Computed values

MS-B86bl predicts that PtNi4 [I4/m] has a volume of the unit cell of 115.2 Å³ and a number of atoms in the cell of 10.

GGA-PBEsol predicts that 1T-VTe2 [P-3m1] has a conventional cell volume (Z = 1) of 70.96 Å³.

GGA-PBE gives Pb3Ge2Si [P3m1] a conventional cell volume of 195.7 Å³ and a number of atoms in the cell of 6.

r2SCAN+rVV10 predicts that LuFBr<sub>2</sub> [No. 71] has a volume of the conventional unit cell (Z = 2) of 215.6 Å³.

GGA-PBEsol predicts that Ag<sub>3</sub>Al<sub>5</sub> [No. 8] has a volume of the conventional unit cell (Z = 2) of 259.5 Å³.

GGA-PBEsol gives Sr<sub>3</sub>ZnCuO<sub>5</sub> [No. 44] a unit cell volume (20 atoms) of 278.8 Å³ and a volume per atom of 13.94 Å³.

r²SCAN predicts that MgZn<sub>5</sub>S<sub>5</sub>Se [No. 8] has a cell volume V (24 atoms) of 493.7 Å³.

GGA-PBEsol gives Ca<sub>3</sub>SnTe<sub>4</sub> [No. 221] (remark: doubtful) a unit cell volume of 251.8 Å³, a number of formula units Z of 1 and a volume per atom of 31.47 Å³.